amorphous Si46H27C14N13 at 2.032 g/cm³ | r2SCAN+rVV10 (remark: a learned potential made the glass) | pressure (p): -1.2 GPa